With PET-OMat-S (machine-learned potential), we obtain for Ni₃Ru₃Co (space group Imm2) a lowest zone-centre optic mode frequency (negative when imaginary) of 83.42 cm⁻¹.
With DFT (r2SCAN), we obtain for Ti₄ScN₆ (space group C2/m) a bulk elastic modulus of 229 GPa.